Calculated properties

Q: What does Boltzmann equation in r2SCAN give for marcasite-type ruthenium ditelluride (temperature: 300)?
A: The r2SCAN direction-averaged lattice thermal conductivity κL at 300 K is 23.3 W/m·K.

Q: What does Boltzmann equation in r2SCAN give for ilmenite-type zinc metasilicate (R-3)?
A: The r2SCAN direction-averaged lattice thermal conductivity κL at 300 K is 12.61 W/m·K.